When strontium ferrate(VI) (I41/a, No. 88) is calculated with r2SCAN+U, the net magnetic moment is 0.00 μB per formula unit.
We ran r2SCAN+rVV10 on Ge7SiTe8 (Fm-3m, No. 225) and found that its total magnetic moment is 0.00 μB per formula unit.